Calculated properties

At the HSE level, rhombohedral sodium metagallate [R-3m] (fixed CuGaO2 cell) shows a mean NN distance of 1.935 Å and a mean bond length between the Na site and its 2 nearest neighbours of 1.926 Å.
At the r²SCAN level, trigonal InGa5PSb5 [P3m1] (fixed InGa5PAs5 cell) shows a mean NN distance of 2.438 Å and a mean bond length between the Sb site and its 4 nearest neighbours of 2.502 Å.
According to HSE, the (11-20) surface of trigonal MgZn2O3 [P-3m1] (slab thickness = 9.0 Å) has a mean NN distance of 2.028 Å, a slab thickness d between the centres of the outermost atoms of 7.453 Å and a shortest nearest-neighbor distance of 1.980 Å.
At the r²SCAN level, YInHf2O7 [Imma] (remark: doubtful: two programs disagree under PBEsol) shows a mean NN distance of 2.103 Å and a mean bond length between the Hf site and its 6 nearest neighbours of 2.062 Å.
According to HSE, tetragonal ordered CaMgSi0.75Ge0.25 [I4mm] (under biaxial strain of +1.5% in the (001) plane, other dimensions fixed) has a mean NN distance of 2.893 Å, a min. Mg–1NN distance of 2.781 Å and a d_max from Mg to its first coordination shell of 3.371 Å.
At the r²SCAN+rVV10 level, trigonal Co3CuAl4 [P3m1] (fixed Co3CuIn4 cell) (remark: doubtful: a control may not isolate what it is meant to, or may not be quite as described) shows a mean NN distance of 2.528 Å and a mean distance between the Al site and its first-shell neighbors of 2.853 Å.
According to r²SCAN, rhombohedral Co3Si2 [R-3m] (fixed Co3Ge2 cell) has a mean NN distance of 2.366 Å and a mean distance between the Si site and its first-shell neighbors of 2.435 Å.